r²SCAN run on Cs5TlSc2B4O12 (space group P-3m1), (0001) facet finished: valence band maximum below the vacuum level = 1.63 eV
r2SCAN+rVV10 run on OsN3F2 (space group P-1), (001) facet finished: valence band maximum below the vacuum level = 6.08 eV
HSE run on K3BP2 (space group C2/c), (001) facet, K termination above P, from the bulk band edges finished: valence band maximum below the vacuum level = 2.63 eV
HSE run on MgKP (space group P4/nmm), (001) facet, K termination above P, from the bulk band edges finished: valence band maximum below the vacuum level = 2.24 eV